Computed values

* Zn2Ti3Si (space group P4/mmm, No. 123): SevenNet-0 (machine-learned potential) (remark: without LO-TO splitting) ω_max(Γ) 432 1/cm
* Zr6WPt (space group I4/mmm): PET-MAD-S 1.6 (machine-learned potential) (remark: without LO-TO splitting) ω_max(Γ) 192 1/cm
* PbBAsO5 (space group P31, No. 144): DFT (r2SCAN) (remark: without LO-TO splitting) ω_max(Γ) 1125 1/cm
* MgCaSrPAs (space group Cmc21, No. 36), at a pressure of 1 GPa: DFT (PBEsol) (remark: without LO-TO splitting) ω_max(Γ) 348 1/cm
* Ga2Ag2La (space group I4/mmm, No. 139): DFT (r2SCAN) (remark: without LO-TO splitting) ω_max(Γ) 219 1/cm
* CuYSe2 (space group C2/m, No. 12): DFT (r2SCAN) (remark: without LO-TO splitting) ω_max(Γ) 209 1/cm
* ZrPtSi (space group F-43m): DFT (PBEsol) (remark: without LO-TO splitting) ω_max(Γ) 265 1/cm
* H-type La2Si2O7 (space group P-1), +0.8% uniaxial strain along [010]: DFT (PBEsol) (remark: without LO-TO splitting) ω_max(Γ) 1003 1/cm
* Sr2SnO4 (strontium orthostannate) (space group Cmce, No. 64), under biaxial strain of -2% in the (100) plane: rigid-ion Morse (force field) (remark: doubtful; without LO-TO splitting) ω_max(Γ) 783 1/cm
* BaCsF3 (space group R3c, No. 161), using the FrBaF3 cell parameters: PBE0+SOC (remark: without LO-TO splitting) ω_max(Γ) 360 1/cm
* Al6P2As3Sb (space group P3m1): PET-MAD-S 1.6 (machine-learned potential) (remark: without LO-TO splitting) ω_max(Γ) 448 1/cm
* Ba3PCl3 (space group Pm-3m, No. 221): DFT-LDA (remark: without LO-TO splitting) ω_max(Γ) 170 1/cm
* Co2ZnF6 (space group P-31m, No. 162): r²SCAN+U (remark: without LO-TO splitting) ω_max(Γ) 493 1/cm
* WBaF6 (space group Fm-3m, No. 225), uniaxially strained by -2% along [001]: DFT (PBEsol) (remark: without LO-TO splitting) ω_max(Γ) 638 1/cm
* MgHg4Te5 (space group P3m1): r²SCAN+rVV10 (remark: without LO-TO splitting) ω_max(Γ) 269 1/cm
* AuY3O6 (space group P-1, No. 2): DFT (r2SCAN) (remark: without LO-TO splitting) ω_max(Γ) 647 1/cm